Simulation summary

crystal  space group  functional  result
Fe3Sc2Si  P63/mmc  r²SCAN  mean Sc Bader volume 10.9 Å^3; mean Fe Bader volume 15.6 Å^3; mean Si Bader volume 18.4 Å^3
BaPd2Sn2  P21/m  r²SCAN  mean Ba Bader volume 26.1 Å^3; mean Pd Bader volume 23.8 Å^3; mean Sn Bader volume 24.4 Å^3
Er3Si3O10F  P21/c  r²SCAN  mean Er Bader volume 12.5 Å^3; mean Si Bader volume 2.8 Å^3; mean O Bader volume 14.6 Å^3; mean F Bader volume 12.7 Å^3
Ba3Sr2Cu  C2/m  r²SCAN  mean Ba Bader volume 47.1 Å^3; mean Sr Bader volume 71.8 Å^3; mean Cu Bader volume 43.1 Å^3
Ca2Ga3Sr2  C2/m  r²SCAN  mean Sr Bader volume 24.5 Å^3; mean Ca Bader volume 17.9 Å^3; mean Ga Bader volume 43.3 Å^3
FrNa2Se4Ta  I-42m  r2SCAN+rVV10  mean Fr Bader volume 42.6 Å^3; mean Na Bader volume 11.4 Å^3; mean Ta Bader volume 16.2 Å^3; mean Se Bader volume 45.1 Å^3
GaIr4La2P3  P-4m2  r²SCAN  mean La Bader volume 19.1 Å^3; mean Ir Bader volume 19.6 Å^3; mean Ga Bader volume 12.0 Å^3; mean P Bader volume 14.9 Å^3
Ca5Ag2Al  I4/mcm  r²SCAN  mean Ca Bader volume 17.8 Å^3; mean Ag Bader volume 41.6 Å^3; mean Al Bader volume 66.7 Å^3
CuSc5Se8  F-43m  r²SCAN  mean Cu Bader volume 16.3 Å^3; mean Sc Bader volume 11.2 Å^3; mean Se Bader volume 33.6 Å^3
As4Ba2Ga2Mg  C2/m  r2SCAN+rVV10  mean Ba Bader volume 27.5 Å^3; mean Mg Bader volume 6.8 Å^3; mean Ga Bader volume 16.1 Å^3; mean As Bader volume 33.6 Å^3
Cs3Pu3SbSe8  R-3m  r2SCAN+rVV10  mean Cs Bader volume 38.6 Å^3; mean Pu Bader volume 21.3 Å^3; mean Sb Bader volume 22.3 Å^3; mean Se Bader volume 37.3 Å^3
K2LaP2S7  P21/c  r2SCAN+rVV10  mean K Bader volume 21.9 Å^3; mean La Bader volume 20.9 Å^3; mean P Bader volume 10.2 Å^3; mean S Bader volume 31.4 Å^3